DFT results

Within HSE06, beta-calcium nitride is found to have a net magnetic moment μ of 0.00 Bohr magnetons per atom.
zavaritskite (bismuth oxyfluoride) was studied in HSE06, where its net magnetic moment μ equals 0.00 Bohr magnetons per atom.
Within r²SCAN+U, rhombohedral CoFe4AlO8 (space group R3m) is found to have a net magnetic moment μ of 0.57 Bohr magnetons per atom.
Within r2SCAN, rhombohedral lithium bismuthate (LiBiO3) (space group R-3) is found to have a net magnetic moment μ of 0.00 Bohr magnetons per atom.